| crystal | space group | functional | volume of the conventional unit cell (36 atoms) [Å³] | volume per atom [Å³] |
|---|---|---|---|---|
| MoLa3N5 | I4/mcm | r2SCAN meta-GGA | 564.8 | 15.69 |